First-principles data

According to r²SCAN, YIr2P2 (#129) has a formation energy of -1.1 eV per atom. At the r²SCAN level, CaMg9O10 (#65) shows a formation energy of -2.9 eV per atom. According to PBEsol, RuRhAl2 (#123) has a formation energy of -0.9 eV per atom. At the r²SCAN+U level, Ca4MgO5 (#166) shows a formation energy of -3.2 eV per atom. At the PBE level, MgTi6Al (#187) shows a formation energy of -0.1 eV per atom. At the r²SCAN level, CoNiSi (#62) shows a formation energy of -0.4 eV per atom. In the lab, SnO2 (P42/mnm) shows a formation enthalpy of -580.7 kJ/mol (tetragonal, 298 K). At the MACE-MPA-0 (machine-learned potential) level, tetragonal rutile tin(IV) oxide (initial structure: rutile) shows a formation energy of -1.8 eV per atom. At the r²SCAN level, NiPt4InP (#123) shows a formation energy of -0.5 eV per atom. At the r²SCAN+U level, Cd2CoO4 (#74) shows a formation energy of -1.1 eV per atom. According to vdW-DF3-opt2, TlOCl (Pmmn) has a formation energy of -0.8 eV per atom. According to r²SCAN+rVV10, NaBa2O (#166) has a formation energy of -1.3 eV per atom. At the PBE level, Mo6Co7 (#166) shows a formation energy of 0.0 eV per atom. At the PBE level, TiPdAs (Pnma) shows a formation energy of -0.7 eV per atom. According to r²SCAN, Sr3Sb4O13 (#160) has a formation energy of -2.1 eV per atom. At the r²SCAN+rVV10 level, KMg4AsP2 (R-3m) shows a formation energy of -0.8 eV per atom. At the PET-OMat-S (machine-learned potential) level, CsAu3S2 (#164) shows a formation energy of -0.5 eV per atom.